DFT results

tantalum telluride TaTe in P6₃/m, no. 176 by optB86b-vdW → unit cell volume 332.5 Å³, number of atoms in the cell 12, volume per atom 27.71 Å³
NaAl₂S₃I in Cm, no. 8 by HSE06 → cell volume 375.2 Å³, number of atoms in the cell 14
LiAuF6 in R-3 by r2SCAN+rVV10 → unit cell volume (hexagonal axes) 278.4 Å³, number of atoms in the cell 24
NaSiBO₄ in Pca2₁, no. 29 by r2SCAN → unit-cell volume 594.2 Å³, number of atoms in the cell 56
ZnAl₂Se₃Te in P1, no. 1 by PET-OMAD-S (machine-learned potential) → unit cell volume 176.2 Å³, number of atoms in the cell 7
CsGeCl₃ (caesium germanium chloride) in R3m, no. 160 by PBEsol → volume of the conventional unit cell (hexagonal axes) 442.1 Å³, number of atoms in the cell 15
zinc hafnium oxide ZnHfO₃ in R3̄, no. 148 by r2SCAN+rVV10 → volume of the unit cell (hexagonal axes) 342.6 Å³, number of formula units Z 6
Mn₃Fe₂Ti(PO₄)₆ in P1, no. 1 by r2SCAN+U → conventional cell volume (36 atoms) 432.7 Å³